crystal; symmetry; functional; unit-cell parameter a [Å]; b [Å]; lattice parameter c [Å]; density [g/cm^3]; mean nearest-neighbor separation [Å]; average nearest-neighbor distance around Mn (CN = 12) [Å]
Mn3PtNi4; Cmmm; r²SCAN; 5.385; 10.77; 3.428; 9.934; 2.547; 2.603